First-principles data

compound & space group & system & method & result \\
\hline
tetragonal Ag$_2$ZnSiSe$_4$ & I$\bar{4}$, no. 82 & Li$_{\mathrm{Zn}}$ center & r2SCAN with HSE06 band edges & number of unpaired electrons (q = 0) 1; number of unpaired electrons (q = -1) 0.00 \\
monoclinic Sr$_2$CaWO$_6$ & P2$_1$/c, no. 14 & V$_{\mathrm{Sr}}$ center & r2SCAN with HSE06 band edges & number of unpaired electrons (q = +2) 2; number of unpaired electrons (q = +1) 1; number of unpaired electrons (q = 0) 0.00; number of unpaired electrons (q = -1) 1; number of unpaired electrons (q = -2) 0.00 \\